r²SCAN with HSE06 band edges gives Ge on Dy's site in Dy3AgGeS7 (P63) (in the growth that favours it most) (remark: further charges may be stable) a formation energy with Fermi level in mid gap of 0.71 eV. r²SCAN+rVV10 with HSE06 band edges predicts that a Te vacancy (V_Te) in PtTeSe₄ (C2/m) (growth conditions most conducive to defect formation) (remark: further charges may be stable) has a formation energy with Fermi level in mid gap of 1.08 eV. r²SCAN with HSE06 band edges gives substitutional Si on the Sb site (Si_Sb) in Bi₃SbO₇ (P-1) (1b (0 0 0.5), allowed μ_i giving the lowest defect E_form) (remark: further charges may be stable) a formation energy with Fermi level in mid gap of 1.89 eV. r²SCAN with HSE06 band edges predicts that an O vacancy (V_O) in magnesite (magnesium carbonate) (growth conditions most conducive to defect formation) has a formation energy with Fermi level in mid gap of 2.71 eV.